Calculated properties

According to r²SCAN, Ag4AuGa [Amm2] has an ε2 at 0.5 eV excluding the intraband (Drude) term of 73, an ε2 at 0.75 eV excluding the intraband (Drude) term of 106, an ε2 at 1 eV excluding the intraband (Drude) term of 69, an ε2 at 1.25 eV excluding the intraband (Drude) term of 32, an ε2 at 1.5 eV excluding the intraband (Drude) term of 19 and an ε2 at 2 eV excluding the intraband (Drude) term of 9.5.

At the r2SCAN+rVV10 level, Co₃PtTe₈ [C2/m, monoclinic] shows an ε2 at 0.5 eV excluding the intraband (Drude) term of 23, an ε2 at 0.75 eV excluding the intraband (Drude) term of 23, an ε2 at 1 eV excluding the intraband (Drude) term of 23, an ε2 at 1.25 eV excluding the intraband (Drude) term of 26, an ε2 at 1.5 eV excluding the intraband (Drude) term of 21 and an ε2 at 2 eV excluding the intraband (Drude) term of 21.

At the r²SCAN level, Fe₂GaSi [Pm3̄m, cubic] shows an ε2 at 0.5 eV excluding the intraband (Drude) term of 13, an ε2 at 0.75 eV excluding the intraband (Drude) term of 7.6, an ε2 at 1 eV excluding the intraband (Drude) term of 5.6, an ε2 at 1.25 eV excluding the intraband (Drude) term of 6.7, an ε2 at 1.5 eV excluding the intraband (Drude) term of 12 and an ε2 at 2 eV excluding the intraband (Drude) term of 22.

At the r²SCAN level, Sr₂PdPtIn₄ [Amm2, orthorhombic] shows an ε2 at 3 eV excluding the intraband (Drude) term of 11 and an ε2 at 5 eV excluding the intraband (Drude) term of 4.0.

At the r²SCAN level, Ba2Pt3ZnSn4 [P-4m2] shows an ε2 at 0.5 eV excluding the intraband (Drude) term of 48, an ε2 at 0.75 eV excluding the intraband (Drude) term of 31, an ε2 at 1 eV excluding the intraband (Drude) term of 24, an ε2 at 1.25 eV excluding the intraband (Drude) term of 21, an ε2 at 1.5 eV excluding the intraband (Drude) term of 22 and an ε2 at 2 eV excluding the intraband (Drude) term of 16.

According to r²SCAN, Co₄Cu [I4/m, tetragonal] has an ε2 at 0.5 eV excluding the intraband (Drude) term of 46, an ε2 at 0.75 eV excluding the intraband (Drude) term of 45, an ε2 at 1 eV excluding the intraband (Drude) term of 38, an ε2 at 1.25 eV excluding the intraband (Drude) term of 27, an ε2 at 1.5 eV excluding the intraband (Drude) term of 20 and an ε2 at 2 eV excluding the intraband (Drude) term of 18.

At the r²SCAN level, Ba₂RhHfO₆ [Fm3̄m, cubic] shows an ε2 at 0.5 eV excluding the intraband (Drude) term of 0.90, an ε2 at 0.75 eV excluding the intraband (Drude) term of 0.17, an ε2 at 1 eV excluding the intraband (Drude) term of 0.04, an ε2 at 1.25 eV excluding the intraband (Drude) term of 0.05, an ε2 at 1.5 eV excluding the intraband (Drude) term of 0.17 and an ε2 at 2 eV excluding the intraband (Drude) term of 1.6.

According to r²SCAN, BaLaAg₂ [P4/mmm, tetragonal] has an ε2 at 0.5 eV excluding the intraband (Drude) term of 46, an ε2 at 0.75 eV excluding the intraband (Drude) term of 32, an ε2 at 1 eV excluding the intraband (Drude) term of 15, an ε2 at 1.25 eV excluding the intraband (Drude) term of 9.4, an ε2 at 1.5 eV excluding the intraband (Drude) term of 8.6 and an ε2 at 2 eV excluding the intraband (Drude) term of 11.

According to r²SCAN, LuAuGe [P6₃mc, hexagonal] has an ε2 at 3 eV excluding the intraband (Drude) term of 17 and an ε2 at 5 eV excluding the intraband (Drude) term of 9.4.

According to r²SCAN, Y₂TiIr₄Ge₃ [P4̄m2, tetragonal] has an ε2 at 0.5 eV excluding the intraband (Drude) term of 58, an ε2 at 0.75 eV excluding the intraband (Drude) term of 28, an ε2 at 1 eV excluding the intraband (Drude) term of 24, an ε2 at 1.25 eV excluding the intraband (Drude) term of 20, an ε2 at 1.5 eV excluding the intraband (Drude) term of 13 and an ε2 at 2 eV excluding the intraband (Drude) term of 15.

At the r²SCAN level, Sc₄As₃S [Cmmm, orthorhombic] shows an ε2 at 3 eV excluding the intraband (Drude) term of 10 and an ε2 at 5 eV excluding the intraband (Drude) term of 9.0.

According to r²SCAN, Ca2Ni3RhSi4 [P-4m2] has an ε2 at 0.5 eV excluding the intraband (Drude) term of 63, an ε2 at 0.75 eV excluding the intraband (Drude) term of 56, an ε2 at 1 eV excluding the intraband (Drude) term of 47, an ε2 at 1.25 eV excluding the intraband (Drude) term of 28, an ε2 at 1.5 eV excluding the intraband (Drude) term of 19 and an ε2 at 2 eV excluding the intraband (Drude) term of 15.